| Compound | Symmetry | Theory | Result |
|---|---|---|---|
| Ga₈Gd₂₄O₄₇ | Pm, #6 | DFT-r2SCAN | mass density 7.63 g/cm^3; energy above the convex hull of competing phases 17 meV/atom; E_coh 6.53 eV per atom |
| C₁₁H₉N₅OS | P1̄, #2 | r2SCAN+rVV10 | nearest-neighbour C–S distance 1.64 angstrom |